First-principles data

RhSrO6I (P312, trigonal)
functional: r2SCAN+rVV10
unit cell volume: 124.8 Å³
number of formula units Z: 1

NiFe6As (I4/mmm, tetragonal)
functional: r²SCAN
unit cell volume (Z = 2): 193.6 Å³
volume per atom: 12.10 Å³

Al3Au2PtTi2Hf (Amm2, orthorhombic)
functional: r²SCAN
volume of the conventional unit cell: 305.0 Å³
number of atoms in the cell: 18
volume per atom: 16.95 Å³

ytterbium oxybromide (P4/nmm, tetragonal)
functional: rVV10
volume of the unit cell (6 atoms): 120.8 Å³

FeMgF5 (P2_1/c, monoclinic)
functional: r2SCAN+U
volume of the conventional unit cell (Z = 4): 340.5 Å³
volume per atom: 12.16 Å³

KCuNiF6 (F-43m)
functional: r2SCAN+U
unit cell volume (Z = 4): 465.5 Å³

Zr4MnRh3 (Im-3m)
functional: r²SCAN
unit cell volume: 276.2 Å³
number of atoms in the cell: 16

Pd3AuZn (C2/c)
functional: PET-OMat-S (machine-learned potential)
unit cell volume (Z = 4): 312.0 Å³
volume per atom: 15.60 Å³

AlY2C (R-3m, rhombohedral)
functional: DFT-LDA
cell volume V (hexagonal axes): 244.9 Å³
number of formula units Z: 3

C20H30N10P2PtS2 (P-1, triclinic)
functional: r2SCAN+rVV10
unit cell volume (65 atoms): 596.0 Å³

ThYCCl2 (P3m1, trigonal)
functional: r2SCAN+rVV10
volume of the conventional unit cell: 114.7 Å³
number of formula units Z: 1

WC-type vanadium nitride (P-6m2, hexagonal)
functional: GGA-PBE
unit cell volume: 17.19 Å³
number of atoms in the cell: 2

ytterbium oxysulfide (P-3m1, trigonal)
functional: HSE
conventional cell volume (Z = 1): 76.29 Å³

NaCl-type rubidium iodide
functional: r2SCAN+rVV10
conventional cell volume (8 atoms): 389.4 Å³

Ir2MnHf (Fm-3m, cubic)
functional: r²SCAN
conventional cell volume: 253.8 Å³
number of formula units Z: 4

CsHTe (P21/m)
functional: HSE
volume of the conventional unit cell: 247.8 Å³
number of formula units Z: 2

Al2FeTbB3 (P6_3mc, hexagonal)
functional: GGA-PBE
unit-cell volume: 197.4 Å³
number of formula units Z: 2

Zn2PbO3 (Immm, orthorhombic)
functional: r²SCAN
unit cell volume: 151.0 Å³
number of formula units Z: 2

copper diphosphide (P2_1/c, monoclinic)
functional: r²SCAN
volume of the unit cell: 191.8 Å³
number of formula units Z: 4

Ge2SSe2Te (P3m1)
functional: DFT-LDA
unit cell volume: 129.9 Å³
number of atoms in the cell: 6

Ag4Au3 (Immm, orthorhombic)
functional: EAM (force field)
unit cell volume (Z = 2): 234.8 Å³

GaB2Sb3 (P3m1, trigonal)
functional: r²SCAN
unit cell volume (Z = 2): 256.7 Å³

NaAgCl2 (R-3m, rhombohedral)
functional: GGA-PBE
cell volume V (hexagonal axes, Z = 3): 271.0 Å³

lithium iron arsenide (I-4m2, tetragonal)
functional: r²SCAN
cell volume V: 98.22 Å³
number of formula units Z: 2

BaSeS (Cc, monoclinic)
functional: SevenNet-0+D3(BJ) (machine-learned potential)
volume of the unit cell: 370.5 Å³
number of atoms in the cell: 12
volume per atom: 30.87 Å³

Heusler Pd2TiSn (Fm-3m)
functional: PBE+D3
unit cell volume: 260.2 Å³
number of formula units Z: 4

Na2InGaH4 (Amm2)
functional: DFT-LDA
cell volume: 236.8 Å³
number of formula units Z: 2
volume per atom: 14.80 Å³

BeKH3 (P2_1/c, monoclinic)
functional: r²SCAN
cell volume (Z = 4): 269.4 Å³

HfTiO4 (Cmm2)
functional: r²SCAN
volume of the unit cell (12 atoms): 139.2 Å³

SnCu2K6As4 (I222, orthorhombic)
functional: r²SCAN
unit cell volume: 794.8 Å³
number of atoms in the cell: 26
volume per atom: 30.57 Å³

wurtzite aluminum antimonide
functional: GGA-PBEsol
cell volume (Z = 2): 116.7 Å³

hexagonal perovskite MgBa3Sb2O9
functional: PBE0
unit-cell volume: 428.1 Å³
number of formula units Z: 2